Computed values

As3BGa3N(010) surface in Cm, 9.1 Å thick film by HSE06 (remark: doubtful: it includes the strain energy of another functional's geometry) => specific surface energy 0.20 J/m2